DFT results

DFT-r2SCAN gives tetragonal Sc2MgGaN (P4/mmm, #123) a Sc-3d N(E_F) per eV per Sc atom of 0.16, a Ga-4s N(E_F) per eV per Ga atom of 0.001, a Ga-4p N(E_F) per eV per Ga atom of 0.035 and a N-2p N(E_F) per eV per N atom of 0.007.

DFT-r2SCAN predicts that orthorhombic Sc2RhPtIn4 (Amm2, #38) has a Sc-3d N(E_F) per eV per Sc atom of 0.87, a Rh-4d N(E_F) per eV per Rh atom of 0.36, a Pt-5d N(E_F) per eV per Pt atom of 0.18, an In-5s N(E_F) per eV per In atom of 0.037 and an In-5p N(E_F) per eV per In atom of 0.36.

DFT-r2SCAN gives Co3RhPd (Cmcm) a Co-3d N(E_F) per eV per Co atom of 0.80, a Rh-4d N(E_F) per eV per Rh atom of 0.43 and a Pd-4d N(E_F) per eV per Pd atom of 0.41.

DFT-r2SCAN gives NiS (P63/m) a Ni-3d N(E_F) per eV per Ni atom of 0.60 and a S-3p N(E_F) per eV per S atom of 0.32.